Simulation summary

BaZn2Si2O7 (Cmcm, #63) | HSE06 | computed smallest direct gap 5.47 eV | computed electronic band gap E_g with SOC included 5.29 eV
La3Pt2Ga3 (Cmcm, #63) | r2SCAN | imaginary part of the dielectric constant due to interband transitions at 3 eV 8.1 | imaginary part of the dielectric constant due to interband transitions at 5 eV 7.9
WZnSi2 (I-4m2) | PBEsol | calculated density 9.211 g/cm³ | mean nearest-neighbor separation 2.583 Å | cell length a 3.653 Å | unit cell dimension c 8.252 Å | mean bond length between the Si site and its 12 nearest neighbours 2.698 Å
Na2Hf(OH)6 (R-3, #148) | r2SCAN+rVV10 | DOS effective mass m_d* of the conduction band 0.49 m_e | N_c at room temperature 8.5e+18 per cm³ | CB1–CB2 separation 1.05 eV | hole effective mass 9.4 m_e | hole density-of-states effective mass 23 m_e | 300 K effective density of valence-band states N_V 2.8e+21 per cm³
Zr3CoGa5 (P-62m) | r2SCAN | elastic stiffness constant C11 222 GPa | elastic stiffness constant C12 76.2 GPa | elastic stiffness constant C13 92.4 GPa | elastic stiffness constant C33 225 GPa | elastic stiffness constant C44 119 GPa
orthorhombic Ag3PSe4(010)/wurtz-stannite Cu2HgSiSe4(010) | r2SCAN+rVV10 | W_sep 0.60 J m-2 | shortest interfacial contact distance 2.42 Å | interface dipole (ID) 0.15 eV
Ca3RhFeO6 (R-3c, #167), neutral Fe-on-Rh antisite defect, 44-atom supercell | HSE06 | computed largest gap near E_F 2.521 eV | computed gap between the highest occupied and lowest unoccupied levels 2.521 eV | M_tot per cell 25 μ_B | highest spin magnetic moment among all atomic sites 4.102 μ_B
melt-quenched amorphous (MgO)0.579(Al2O3)0.224(B2O3)0.092(SiO2)0.105 | r2SCAN with HSE06's shift (remark: a learned potential made the glass) | computed optical band gap (Tauc) 5.32 eV | real part of the refractive index at 633 nm 1.633
Mg2AgO6I (R3, #146), neutral Ag vacancy defect, 40-atom supercell | r2SCAN | average outward movement of the atoms coordinating the defect site -0.038 Å | maximum displacement of a host atom from its unrelaxed position 0.122 Å
Cu3Sb0.125As0.875S4 (I-42m, #121), random solid solution | HSE06 | computed electronic band gap E_g with SOC included 0.69 eV | computed smallest direct gap 0.81 eV | computed band-gap bowing 0.06 eV
Ag2SeO4 (Fddd, #70), electron carriers | HSE06+SOC | highest power factor normalised by the relaxation time at room temperature 2.5 ×10¹⁰ W/(m K² s) | highest power factor normalised by the relaxation time at 600 K 7.1 ×10¹⁰ W/(m K² s) | highest power factor normalised by the relaxation time at 900 K 13 ×10¹⁰ W/(m K² s)
delafossite LuAgO2 | r2SCANh | optical permittivity ε_opt 4.51 | minimum optical phonon frequency at q = 0 76 1/cm | highest zone-centre phonon wavenumber with the longitudinal-optical (LO) correction 650 1/cm
ScRuGe (Pnma, #62) | r2SCAN | mean atoms-in-molecules (AIM) basin volume for Sc 11.1 Å3 | mean atoms-in-molecules (AIM) basin volume for Ru 21.0 Å3 | mean atoms-in-molecules (AIM) basin volume for Ge 18.2 Å3
K2LiSbO4 (I-4, #82) | r2SCAN shifted to the HSE06 gap | n_∞ 1.68 | optical permittivity ε_opt 2.83 | index of refraction n for 589 nm light 1.71 | zero-frequency electronic birefringence Δn(0) 0.017 | birefringence value (Δn) at λ = 589 nm 0.017 | Abbe number 33
CaF2(111) with a La(001) overlayer | r2SCAN+rVV10 (remark: this method failed a lab check: a work of adhesion's change between two substrates) | W_sep 0.53 J m-2 | interfacial work of adhesion (bounded above by 2γ of the metal) 0.53 J m-2 | equilibrium wetting angle θ_eq 112 degrees
Cu4S3Cl (Pmn21, #31) | r2SCAN | cell volume per atom 18.0 Å³/atom
BeGeAs2 (I-42d, #122), As-on-Ge antisite defect | r2SCAN with HSE06 band edges | unpaired electron number in the q = +1 state 0.00 | unpaired electron number in the q = 0 state 1
DyCl3 (Cmcm, #63), electron carriers | HSE06 | absolute Seebeck coefficient S(T = 600 K) at doping level N = 1e+18 cm⁻³ -596 uV/K | absolute Seebeck coefficient S(T = 600 K) at doping level N = 1e+19 cm⁻³ -399 uV/K | absolute Seebeck coefficient S(T = 600 K) at doping level N = 1e+20 cm⁻³ -209 uV/K | absolute Seebeck coefficient S(T = 600 K) at doping level N = 1e+21 cm⁻³ -71 uV/K
CuNi4Al5 (P4/mmm, #123) | OFR2 | cell volume per atom 11.9 Å³/atom
ThTa2O7 (C2/m, #12) | r2SCAN | average Bader charge of Th 2.85 e | average Bader charge of Ta 3.04 e | average Bader charge of O -1.28 e
Sr3Co(CN)3 (P63/m, #176), N vacancy defect | r2SCAN with HSE06 band edges | 0–0 transition energy for electron capture starting from charge state +1 1.10 eV | relaxation energy for electron capture in charge state +1 0.50 eV | mean energy of the phonons coupled to electron capture by a center of charge +1 70 meV | lower bound on the electron–phonon coupling strength (Huang–Rhys S) for electron capture at defect charge +1 7.2 | classical electron capture barrier for charge state +1 0.18 eV | PL peak position for radiative electron capture by the +1 charge state 0.60 eV
phosphorene on ZrSeS | r2SCAN+rVV10 | interface binding energy 16.1 meV/Å² | interlayer distance 3.38 Å | interfacial dipole shift -0.0920 eV
CrRh4 (I4/m, #87), uniaxially strained by -0.5% along [100] | PBEsol+DMFT | largest persistent d-electron local moment in the paramagnet 1.840 μ_B | largest instantaneous d-shell moment m_inst 2.755 μ_B | mass enhancement factor 2.124
CsNb3O7 (Pnma, #62) | r2SCAN | calculated density 4.92 g/cm³ | decomposition energy (negative if stable) 79 meV per atom | energy of cohesion 6.33 eV atom⁻¹
Sr3Bi2O6(110) (I4/mmm, #139) | r2SCAN | E_surf 0.02 J m-2
Sc4Bi2SbTe (P2/m, #10) | r2SCAN+rVV10 | absorption cross section per particle volume (C_abs/V) for a small sphere immersed in water, 400 to 700 nm 12 μm²/μm³ | absorption cross section per particle volume (C_abs/V) for a small sphere immersed in water, 700 to 1350 nm 5.9 μm²/μm³
Zr4MnFe3 (P4/mmm, #123) | r2SCAN | electric field gradient (EFG) V_zz at manganese nuclei 0.13 ×10²¹ V/m² | Mn quadrupolar asymmetry parameter η_Q 0.00 | magnitude of C_Q(Mn) 1.06 MHz | highest-frequency Mn NQR line 0.319 MHz
CuAgZnSiSTe3 (P1), +1.6% biaxial strain in the (001) plane | HSE06 | computed band-gap energy 1.08 eV
TiNb4V (P-1, #2) | r2SCAN | ρλ along the worst axis 11.9 ×10⁻¹⁶ Ω m²
K2CuVS4 (Fddd, #70), electron carriers | r2SCAN+SOC (remark: The undoped crystal's own electrons and holes change the coefficient by 10 μV/K or more up to 10¹⁸ per cm³ at 900 K, and the second set's often at heavier doping and lower temperature too. Those values hang on the gap, and on giving electrons and holes the same relaxation time. r2SCAN usually makes a gap too narrow. HSE06 gives these bands a gap of 2.29 eV) | absolute Seebeck coefficient S(T = 300 K) at doping level N = 1e+18 cm⁻³ -672 uV/K | absolute Seebeck coefficient S(T = 300 K) at doping level N = 1e+19 cm⁻³ -474 uV/K | absolute Seebeck coefficient S(T = 300 K) at doping level N = 1e+20 cm⁻³ -278 uV/K | absolute Seebeck coefficient S(T = 300 K) at doping level N = 1e+21 cm⁻³ -99 uV/K
La2Ta3NbRu6 (I4mm, #107) | PBEsol | DOS near E_F (about ±0.4 eV) 0.627 states/eV per atom | shear modulus (VRH average) 62.24 GPa | VRH-averaged elastic modulus E 164.4 GPa | Γ-point frequency of the computational cell's topmost phonon branch 234.0 1/cm | isotropic Poisson ratio (VRH) 0.321 | aggregate compressional wave velocity V_P 4.434 km/s
monoclinic GaTe (C2/m) | r2SCAN+rVV10 shifted to the HSE06 gap | n_∞ 2.99 | optical permittivity ε_opt 8.94 | index of refraction n for 589 nm light 3.48 | zero-frequency electronic birefringence Δn(0) 0.073 | birefringence value (Δn) at λ = 589 nm 0.148 | photon energy at which the direct absorption coefficient reaches 1 μm⁻¹ 1.98 eV; vs observed: electronic permittivity 6.2